Computed values

r²SCAN gives IrLaC (P4₂/mmc) an energy above the ground-state hull of 0.0 meV per atom, a cohesive energy of 6.79 eV/atom, a N(EF) of 0.35 per eV per atom, a band value of the electronic specific heat coefficient of 2.49 mJ/(mol K²), a theoretical density of 9.94 g/cm^3 and a spin-orbit-corrected formation energy per atom of -0.559 eV/atom.
r²SCAN predicts that La2PdCu4Ge3 (P-4m2) has an energy above the ground-state hull of 47 meV per atom, a cohesive energy of 4.48 eV/atom, a N(EF) of 0.36 per eV per atom, a band value of the electronic specific heat coefficient of 8.6 mJ/(mol K²) and a theoretical density of 7.88 g/cm^3.